Calculated properties

In experiments on HfBe13 (Fm-3c), the density is 3.93 g/cm³ (X-ray).
Task: estimate the r2SCAN result for HfBe$_{13}$ (space group Fm$\bar{3}$c).
Answer: convex hull distance ΔE$_{hull}$ 0.0 meV/atom, cohesive energy E$_{c}$ 4.17 eV atom⁻¹, N(E$_{F}$) 0.18 per eV per atom, bare Sommerfeld coefficient 6.0 mJ/(mol K²), density ρ 3.99 g/cm^3 and E$_{form}$ (SOC) -0.186 eV atom⁻¹

Task: estimate the r2SCAN+rVV10 result for Hf$_{4}$AsTe$_{5}$ (space group C2/m).
Answer: convex hull distance ΔE$_{hull}$ 40 meV/atom, cohesive energy E$_{c}$ 5.19 eV atom⁻¹, N(E$_{F}$) 0.30 per eV per atom, bare Sommerfeld coefficient 7.0 mJ/(mol K²), density ρ 8.93 g/cm^3 and E$_{form}$ (SOC) -0.952 eV atom⁻¹

Task: estimate the r2SCAN+U+rVV10 result for CsNiCl3 (space group P63/mmc).
Answer: S$_{vib}$ at 50 K 29.0 J/(mol K), S$_{vib}$ at 100 K 74.0 J/(mol K), S$_{vib}$ at 200 K 143.0 J/(mol K), S$_{vib}$ at 298 K 189.0 J/(mol K), S$_{vib}$ at 600 K 274.0 J/(mol K) and S$_{vib}$ at 1000 K 337.0 J/(mol K)

Q: What does PBEsol+DMFT give for MgCo2BiO6 (space group R3)?
A: The coefficient of the T-linear term in the electronic heat capacity is 14.88 mJ/(mol K²).

Task: estimate the r2SCAN+U result for K$_{3}$Cu$_{2}$CrCl$_{9}$ (space group C2/m).
Answer: convex hull distance ΔE$_{hull}$ 33 meV/atom, N(E$_{F}$) 0.06 per eV per atom, bare Sommerfeld coefficient 2.0 mJ/(mol K²) and density ρ 2.85 g/cm^3

Task: estimate the PBEsol+DMFT at 600 K with a fixed double counting result for Ti$_{2}$Ge (space group I4/mcm) (double counting: fixed, bands: pbesol, kelvin: 600).
Answer: spectral weight on magnetic ions normalised to the total at the poorer edge of the DMFT energy gap, assigned 0 if there is no gap or a broad band sets it 0.00 % and electronic heat capacity coefficient by DMFT 4.44 mJ/(mol K²)

Task: estimate the r2SCAN result for Rh2VGe (space group Pmmn).
Answer: convex hull distance ΔE$_{hull}$ 57 meV/atom, cohesive energy E$_{c}$ 5.34 eV atom⁻¹, N(E$_{F}$) 0.66 per eV per atom, bare Sommerfeld coefficient 6.16 mJ/(mol K²) and density ρ 9.98 g/cm^3

Q: What does r2SCAN give for Ti$_{6}$CuGa$_{2}$ (space group P$\bar{6}$2m)?
A: The convex hull distance ΔE$_{hull}$ is 51 meV/atom, the cohesive energy E$_{c}$ is 4.48 eV atom⁻¹, the N(E$_{F}$) is 0.67 per eV per atom, the bare Sommerfeld coefficient is 14.31 mJ/(mol K²) and the density ρ is 5.59 g/cm^3.

As measured, CoSi2 (Fm-3m) has a Sommerfeld coefficient of 3.69 mJ/(mol K²) (low-temperature specific heat) and a plasma energy of 5.8 eV (optical).
Task: estimate the r2SCAN result for fluorite-type CoSi$_{2}$.
Answer: superconducting pairing gap 0.060 meV, London magnetic penetration depth 36 nm, superconducting coherence length 2000 nm, electronic specific heat coefficient γ including electron-phonon enhancement 3.1 mJ/(K² mol of formula units), electronic density of states N(E$_{F}$) for both spin directions 0.32 per eV per atom and unscreened plasma frequency 6.6 eV

Task: estimate the r2SCAN result for orthorhombic BeSiN2 (space group Pna21).
Answer: S$_{vib}$ at 50 K 0.4 J/(mol K), S$_{vib}$ at 100 K 2.0 J/(mol K), S$_{vib}$ at 200 K 12.8 J/(mol K), S$_{vib}$ at 298 K 28.4 J/(mol K), S$_{vib}$ at 600 K 75.2 J/(mol K) and S$_{vib}$ at 1000 K 120.4 J/(mol K)

Q: What does r2SCAN give for Cu$_{3}$Al (space group Pmmm)?
A: The convex hull distance ΔE$_{hull}$ is 52 meV/atom, the cohesive energy E$_{c}$ is 3.97 eV atom⁻¹, the N(E$_{F}$) is 0.27 per eV per atom, the bare Sommerfeld coefficient is 2.56 mJ/(mol K²) and the density ρ is 7.44 g/cm^3.

Task: estimate the r2SCAN result for Pd5AgP (space group P4/mmm).
Answer: C$_{p}$(300 K) 172.9 J/(mol K), specific heat capacity at 300 K 0.258 J/g·K and electronic heat capacity 2.1 J/(mol K)